r2SCAN+U predicts that Mg2 Mn1 O3 (No. 71) has a Mn 3d PDOS per atom integrated over occupied states of 5.2, a band center ε_3d − E_VBM of occupied Mn states of -2.60 eV, an O 2p PDOS per atom integrated over occupied states of 5.4 and a band center ε_2p − E_VBM of occupied O states of -3.83 eV.

r2SCAN gives Ag2Au7Ge2 (Immm) an Ag 4d PDOS per atom integrated over occupied states of 9.9, a band center ε_4d − EF of occupied Ag states of -4.61 eV, an Au 5d PDOS per atom integrated over occupied states of 9.7, a band center ε_5d − EF of occupied Au states of -4.66 eV, a Ge 4s PDOS per atom integrated over occupied states of 1.7 and a band center ε_4s − EF of occupied Ge states of -8.66 eV.

r2SCAN predicts that Ag1 Au2 In3 Sr1 Y2 (No. 38) has an Y 4d PDOS per atom integrated over occupied states of 2.1, a band center ε_4d − EF of occupied Y states of -2.38 eV, an Ag 4d PDOS per atom integrated over occupied states of 9.7, a band center ε_4d − EF of occupied Ag states of -5.41 eV, an Au 5d PDOS per atom integrated over occupied states of 9.6 and a band center ε_5d − EF of occupied Au states of -4.98 eV.

r2SCAN+rVV10 predicts that Bi4 Ir1 Pt1 (No. 10) has a Bi 6p PDOS per atom integrated over occupied states of 3.1 and a band center ε_6p − EF of occupied Bi states of -3.09 eV.

r2SCAN gives Co2 Ga1 Mn1 N1 (No. 123) a Ga 4p PDOS per atom integrated over occupied states of 2.5, a band center ε_4p − EF of occupied Ga states of -3.93 eV, a N 2p PDOS per atom integrated over occupied states of 4.3 and a band center ε_2p − EF of occupied N states of -6.92 eV.

r2SCAN gives Ba2 O6 Sr1 Te1 (No. 225) a Ba 5p PDOS per atom integrated over occupied states of 5.9, a band center ε_5p − E_VBM of occupied Ba states of -11.05 eV, a Te 5s PDOS per atom integrated over occupied states of 0.7, a band center ε_5s − E_VBM of occupied Te states of -8.39 eV, a Te 5p PDOS per atom integrated over occupied states of 1.2 and a band center ε_5p − E_VBM of occupied Te states of -4.55 eV.

r2SCAN+rVV10 predicts that Co1 Er6 Te2 (No. 38) has an Er 5d PDOS per atom integrated over occupied states of 2.2, a band center ε_5d − EF of occupied Er states of -1.80 eV, a Co 3d PDOS per atom integrated over occupied states of 7.9, a band center ε_3d − EF of occupied Co states of -1.83 eV, a Te 5s PDOS per atom integrated over occupied states of 1.6 and a band center ε_5s − EF of occupied Te states of -12.68 eV.

r2SCAN predicts that C1 N1 Sb2 Sc4 (No. 164) has a Sb 5p PDOS per atom integrated over occupied states of 3.6, a band center ε_5p − EF of occupied Sb states of -3.43 eV, a N 2p PDOS per atom integrated over occupied states of 4.2 and a band center ε_2p − EF of occupied N states of -4.35 eV.

r2SCAN predicts that Ga1 Ni14 V1 (No. 123) has a Ga 4p PDOS per atom integrated over occupied states of 2.7 and a band center ε_4p − EF of occupied Ga states of -4.56 eV.

r2SCAN+rVV10 predicts that Pm1 Pr2 Rb3 S6 (No. 12) has a Rb 4p PDOS per atom integrated over occupied states of 6.0, a band center ε_4p − E_VBM of occupied Rb states of -9.91 eV, a Pr 5d PDOS per atom integrated over occupied states of 1.8, a Pm 5d PDOS per atom integrated over occupied states of 1.8, a S 3p PDOS per atom integrated over occupied states of 4.9 and a band center ε_3p − E_VBM of occupied S states of -1.19 eV.

r2SCAN+U+rVV10 predicts that Br4 I2 Rb2 W1 (No. 139) has a Rb 4p PDOS per atom integrated over occupied states of 6.0, a band center ε_4p − E_VBM of occupied Rb states of -9.82 eV, a W 5d PDOS per atom integrated over occupied states of 4.4, a band center ε_5d − E_VBM of occupied W states of -3.02 eV, an I 5p PDOS per atom integrated over occupied states of 5.4 and a band center ε_5p − E_VBM of occupied I states of -1.16 eV.

r2SCAN gives Sn3SbF9 (Pbcm) a Sb 5p PDOS per atom integrated over occupied states of 1.2, a band center ε_5p − E_VBM of occupied Sb states of -4.38 eV, a F 2p PDOS per atom integrated over occupied states of 5.6 and a band center ε_2p − E_VBM of occupied F states of -4.05 eV.

r2SCAN predicts that Cs1 Nb2 Nd1 O7 (No. 123) has a Cs 5p PDOS per atom integrated over occupied states of 6.0, a band center ε_5p − E_VBM of occupied Cs states of -6.68 eV, a Nd 5d PDOS per atom integrated over occupied states of 1.1, a band center ε_5d − E_VBM of occupied Nd states of -2.95 eV, a Nb 4d PDOS per atom integrated over occupied states of 2.5 and a band center ε_4d − E_VBM of occupied Nb states of -4.00 eV.

r2SCAN gives F5 Hg1 Mg1 Na1 (No. 15) a Hg 5d PDOS per atom integrated over occupied states of 9.9, a band center ε_5d − E_VBM of occupied Hg states of -3.77 eV, a F 2p PDOS per atom integrated over occupied states of 5.8 and a band center ε_2p − E_VBM of occupied F states of -1.68 eV.

r2SCAN gives Cu1 Sc1 Se3 Sn1 (No. 11) a Cu 3d PDOS per atom integrated over occupied states of 9.7, a band center ε_3d − E_VBM of occupied Cu states of -2.25 eV, a Sc 3d PDOS per atom integrated over occupied states of 1.7, a Sn 5s PDOS per atom integrated over occupied states of 1.9, a band center ε_5s − E_VBM of occupied Sn states of -6.09 eV and a Sn 5p PDOS per atom integrated over occupied states of 1.6.

r2SCAN+rVV10 gives Rb2Ce2MgS6 (C2/m) a Rb 4p PDOS per atom integrated over occupied states of 6.0, a band center ε_4p − E_VBM of occupied Rb states of -9.72 eV, a Ce 5d PDOS per atom integrated over occupied states of 2.1, a Ce 4f PDOS per atom integrated over occupied states of 1.0, a band center ε_4f − E_VBM of occupied Ce states of -0.36 eV and a S 3p PDOS per atom integrated over occupied states of 4.8.